Crystal, Symmetry, Theory, "a-axis lattice thermal conductivity at room temperature (BTE, HSE06) [W/m-K]", "b-axis lattice thermal conductivity at room temperature (HSE06, phonon BTE) [W/m-K]", c-axis lattice thermal conductivity at room temperature from the Boltzmann transport equation with HSE06 [W/m-K], Thermal-conductivity-weighted median phonon mean free path at room temperature from HSE06 BTE calculations [nm], "κ_L,avg (300 K, isotopically pure, BTE, HSE06) [W/m-K]", Four-phonon scattering rate normalized to the total rate for heat-carrying phonons at room temperature (BTE at the HSE06 level) [%]
AgBTe2, I-42d, HSE06, 1.71, 1.71, 1.36, 25.5, 1.63, 14.3
V3IrO9, C2/c, HSE06, 1.52, 1.61, 1.51, 2.2, 1.62, 45.0